Computed values

crystal	space group	system	functional	remark	result
Ru₀.₂₅Mo₀.₇₅S₂	#160	chemically disordered alloy	r2SCAN+rVV10	-	energy of formation -0.78 eV per atom
Pb₇Se₄SnTe₄	#6	-	r2SCAN+rVV10	-	calculated smallest direct gap 0.569 eV
Zn3(AsO4)2	P21/c	interstitial Zn	HSE06	further charges may be stable	transition level above valence band (+2/0) 3.64 eV; transition level below conduction band (+2/0) 0.74 eV
AgAlGeS₄	#82	free carriers (electrons)	HSE06 + SOC	-	Seebeck coefficient at 900 K (doping 1e+18 per cm³) -766 μV/K; Seebeck coefficient at 900 K (doping 1e+19 per cm³) -568 μV/K; Seebeck coefficient at 900 K (doping 1e+20 per cm³) -371 μV/K; Seebeck coefficient at 900 K (doping 1e+21 per cm³) -178 μV/K
CdMg₇Rh₄	#12	close pair	PET-OMAD-S (machine-learned potential)	-	interaction energy of the pair (negative for attraction) 0.019 eV
Ag₃Pt	#123	-	r2SCAN	-	energy of formation -0.01 eV per atom
Be₂P₄SiSn	#82	(1 0 1) surface, outermost layer Be, subsurface P and Sn, from the bulk band edges	HSE06	-	surface electron affinity 3.95 eV
Nb₂O₈TiZn	#3	-	r2SCAN	-	elastic constant (C46) -0.4 GPa
Ba2TiS4	P21/m	Cl on S's site, site 2e at 0.63 0.25 0.95	r2SCAN+rVV10 with HSE06 band edges	further charges may be stable	emission width at 300 K (hole capture at charge 0) 0.42 eV
NaFe2(HPO4)(PO4)	P-1	-	r2SCAN+U	-	field gradient Vzz (Na) -0.51 ×10²¹ V/m²; field gradient's asymmetry (Na) 0.28; quadrupole coupling size (Na) 1.28 MHz; highest NQR line (Na) 0.650 MHz; field gradient Vzz (H) 2.54 ×10²¹ V/m²; field gradient's asymmetry (H) 0.14
OZr₂	#164	-	HSE06	without LO-TO splitting	top optical phonon 419 cm⁻¹
SnSi5	Imm2	-	r2SCAN	-	lowest optical phonon at the zone centre (negative if imaginary) 99.23 cm⁻¹; mean lattice thermal conductivity at 300 K 45.53 W/(m K); mean lattice thermal conductivity at 300 K with a single isotope of each element 49.63 W/(m K)
c-O₂Zr	-	(2 1 1) surface, outermost layer O (out of O2Zr), subsurface ZrO (out of O2Zr) and O2Zr, from the bulk band edges	HSE06	-	surface ionization energy 8.67 eV
Ba₄Ir₃O₁₂Ta	#166	at 600 K	r2SCAN	-	frequency below which heat is carried in 100 nm grains (50%) 70 cm-1; frequency below which heat is carried in 100 nm grains (90%) 290 cm-1
C₂CrY	#194	-	r2SCAN	-	nearest neighbours (C–C) 1.49 Å; nearest neighbours (Cr–C) 2.10 Å; nearest neighbours (Y–C) 2.57 Å
Al4P3As	P-4m2	-1% biaxial strain in the (001) plane	DD-RSH-CAM	-	calculated band gap 2.07 eV
NiO₃Ti	#161	(112̄0) surface, outermost layer O, subsurface O and O	r2SCAN+U	-	outer atoms move out from slab middle (O) -0.08 Å
Li6FeV3(PO4)6	P1	-	r2SCAN+U	-	mean Bader basin volume (Li) 3.5 Å³; mean Bader basin volume (Fe) 7.6 Å³; mean Bader basin volume (V) 8.0 Å³; mean Bader basin volume (P) 2.8 Å³; mean Bader basin volume (O) 15.6 Å³
Li11RhGa4	P-43m	-	r2SCAN	-	volume 15.3 Å³ per atom
Mg₅PdZn₂	#140	-	r2SCAN	-	unscreened plasma energy of free electrons 5.55 eV; lowest plasmon 11.33 eV; plasmonic quality −ε1/ε2 at 633 nm 2.1; sunlight absorbed by an opaque piece 17 %; daylight through a 10 nm film 24 %; width of hyperbolic range 0.00 eV
Co₂NiRb₂S₄	#69	substitutional Fe impurity at the Ni site (Fe_Ni), 1 in 4	PBEsol+DMFT	-	largest lasting moment of a d shell in the paramagnet 2.087 μB; largest instantaneous moment of a d shell 2.320 μB
Mg₇Pd₂Y₃	#166	-	MACE-MPA-0 (machine-learned potential)	without LO-TO splitting	top optical phonon 325 cm⁻¹
interface of Ga0.875In0.125As with In0.0625Al0.4375Ga0.5As, coherently strained to (001)-oriented Ga0.875In0.125As	-	-	HSE06 + SOC	-	electron barrier from the first layer into the second 0.484 eV; hole barrier from the first layer into the second 0.240 eV; calculated first layer's gap 1.05 eV; calculated second layer's gap 1.78 eV
CaPd₄Sn₃Sr₂	#115	-	r2SCAN	-	states at the Fermi level per eV per atom of its element (Sr 4d) 0.55; states at the Fermi level per eV per atom of its element (Ca 3d) 0.38; states at the Fermi level per eV per atom of its element (Pd 4d) 0.28; states at the Fermi level per eV per atom of its element (Sn 5s) 0.043; states at the Fermi level per eV per atom of its element (Sn 5p) 0.77
LaBiO3	Pnma	-	r2SCAN	-	shear modulus 37.2 GPa; Young's modulus 98.5 GPa; Poisson ratio 0.32; density 7.64 g/cm³; hydrostatic bulk modulus 91.5 GPa; universal anisotropy index 0.55
AgCdInS3	Cm	interstitial H, in the growth that favours it most	r2SCAN+rVV10 with HSE06 band edges	-	formation energy with Fermi level in mid gap 0.97 eV
Sc2GeTe4	C2/m	-	HSE06	-	calculated least direct gap 1.27 eV; calculated band gap with spin-orbit coupling 0.64 eV; density 5.34 g/cm³; energy above competing phases 45 meV/atom
MgRh2Pt	Imma	-	r2SCAN	-	interband ε2 (0.5 eV) 138; interband ε2 (0.75 eV) 85; interband ε2 (1 eV) 52; interband ε2 (1.25 eV) 37; interband ε2 (1.5 eV) 29; interband ε2 (2 eV) 17
Fr₂KO₁₄Si₄U₂	#65	-	HSE06	-	sizes of the largest moments within atomic spheres (U) 1.58 μB
C₂₂H₂₄N₂NiO₈	#2	-	r2SCAN+rVV10	-	electron mass (at 18° from [1−11]) 2.0 m_e; electron mass (at 21° from [011]) 4.8 m_e; electron mass (at 18° from [11−1]) 8.2 m_e
AsO₃Y	#160	-	r2SCAN	signs depend on the cell's orientation	Pockels coefficient (r22) -3.37 pm/V; Pockels coefficient (r33) -3.06 pm/V; Pockels coefficient (r13) 1.20 pm/V; Pockels coefficient (r51) 0.75 pm/V
F₅GaSi	#71	-	r2SCAN	-	field gradient Vzz (Ga) -0.77 ×10²¹ V/m²; field gradient's asymmetry (Ga) 0.66; quadrupole coupling size (Ga) 3.19 MHz; highest NQR line (Ga) 1.71 MHz; field gradient Vzz (Si) 6.40 ×10²¹ V/m²; field gradient's asymmetry (Si) 0.19